Computed values

| formula | symmetry | experiment | method | result |
|---|---|---|---|---|
| Y₂Ni₁₆Al | #160 | - | r2SCAN with spin–orbit coupling | magnetic anisotropy energy density 0.48 MJ/m³; MAE 0.044 meV per magnetic atom; μ₀H_a 3.8 T; magnetic hardness parameter κ 2.47; upper bound on (BH)_max 20 kJ/m³; spin magnetization μ₀M 0.31 T |
| La₂CrPdAs₂O₂ | #115 | - | r2SCAN with spin–orbit coupling | magnetic anisotropy energy density 0.62 MJ/m³; MAE 0.58 meV per magnetic atom |
| MgFePd₁₄ | #123 | - | r2SCAN with spin–orbit coupling | magnetic anisotropy energy density -0.34 MJ/m³; MAE -0.50 meV per magnetic atom; spin magnetization μ₀M 0.34 T |
| Tl₂InVCl₆ | #2 | - | r2SCAN with spin–orbit coupling | magnetic anisotropy energy density 0.0030 MJ/m³; MAE 0.0051 meV per magnetic atom |
| MgNi₉Al₂ | #123 | - | r2SCAN with spin–orbit coupling | magnetic anisotropy energy density 0.019 MJ/m³; MAE 0.0017 meV per magnetic atom; spin magnetization μ₀M 0.27 T |
| Ta₄Cr₃Fe | #47 | - | r2SCAN with spin–orbit coupling | magnetic anisotropy energy density 0.85 MJ/m³; MAE 0.15 meV per magnetic atom; spin magnetization μ₀M 0.15 T |
| Y2Co3Ge5 | Ibam | - | r2SCAN with spin–orbit coupling | magnetic anisotropy energy density 0.059 MJ/m³; MAE 0.059 meV per magnetic atom; spin magnetization μ₀M 0.06 T |
| Mn3Pd2Au6 | C2/m | - | r2SCAN with spin–orbit coupling | magnetic anisotropy energy density 0.090 MJ/m³; MAE 0.035 meV per magnetic atom; spin magnetization μ₀M 0.82 T |
| FeNi | #187 | FeNi (L1_0, P4/mmm): magnetic anisotropy constant = 1.3 MJ/m³ (298 K); FeNi (Fm-3m): saturation magnetisation = 1.596 T (298 K) | r2SCAN with spin–orbit coupling | magnetic anisotropy energy density -1.92 MJ/m³; MAE -0.13 meV per magnetic atom; spin magnetization μ₀M 1.79 T |
| schafarzikite-type MnSb₂O₄ | - | - | r2SCAN with spin–orbit coupling | magnetic anisotropy energy density -0.25 MJ/m³; MAE -0.18 meV per magnetic atom |
| Fr₂LiMnH₆ | #164 | - | r2SCAN with spin–orbit coupling | magnetic anisotropy energy density -0.12 MJ/m³; MAE -0.13 meV per magnetic atom |
| Ti2VPd | P42/mmc | - | r2SCAN with spin–orbit coupling | magnetic anisotropy energy density -0.26 MJ/m³; MAE -0.10 meV per magnetic atom |
| La₂ZnCrO₆ | #2 | - | r2SCAN with spin–orbit coupling | magnetic anisotropy energy density 0.024 MJ/m³; MAE 0.018 meV per magnetic atom |
| Mn₂(SO₄)(OH)₂ | #15 | - | r2SCAN with spin–orbit coupling | magnetic anisotropy energy density 0.17 MJ/m³; MAE 0.063 meV per magnetic atom |
| RbLuMnSe₃ | #63 | - | r2SCAN with spin–orbit coupling | magnetic anisotropy energy density 0.13 MJ/m³; MAE 0.13 meV per magnetic atom |
| V₆FeGa | #38 | - | r2SCAN with spin–orbit coupling | magnetic anisotropy energy density 0.054 MJ/m³; MAE 0.0059 meV per magnetic atom |
| La₂MnZnN | #123 | - | r2SCAN with spin–orbit coupling | magnetic anisotropy energy density -0.36 MJ/m³; MAE -0.24 meV per magnetic atom |
| Ti₂FePdPt₂Al₂ | #115 | - | r2SCAN with spin–orbit coupling | magnetic anisotropy energy density -0.36 MJ/m³; MAE -0.26 meV per magnetic atom |
| potassium chromium trifluoride | #123 | - | r2SCAN with spin–orbit coupling | magnetic anisotropy energy density 0.99 MJ/m³; MAE 0.45 meV per magnetic atom |
| Cr₃Mn₂Ga₂ | #166 | - | r2SCAN with spin–orbit coupling | magnetic anisotropy energy density -0.62 MJ/m³; MAE -0.077 meV per magnetic atom |
| Ni₂Pt₂Cu | #71 | - | r2SCAN with spin–orbit coupling | magnetic anisotropy energy density 4.10 MJ/m³; MAE 0.83 meV per magnetic atom; μ₀H_a 27 T; magnetic hardness parameter κ 5.92; upper bound on (BH)_max 29 kJ/m³; spin magnetization μ₀M 0.38 T |
| C36 ScFe₂ | #194 | - | r2SCAN with spin–orbit coupling | magnetic anisotropy energy density 0.15 MJ/m³; MAE 0.021 meV per magnetic atom; μ₀H_a 0.43 T; magnetic hardness parameter κ 0.49; upper bound on (BH)_max 159 kJ/m³; spin magnetization μ₀M 0.89 T |
| CrMn₂Zn | #123 | - | r2SCAN with spin–orbit coupling | magnetic anisotropy energy density 0.20 MJ/m³; MAE 0.024 meV per magnetic atom; μ₀H_a 0.58 T; magnetic hardness parameter κ 0.57; upper bound on (BH)_max 153 kJ/m³; spin magnetization μ₀M 0.88 T |
| KFe(SO₄)₂·H₂O | #11 | - | r2SCAN with spin–orbit coupling | magnetic anisotropy energy density 0.075 MJ/m³; MAE 0.084 meV per magnetic atom |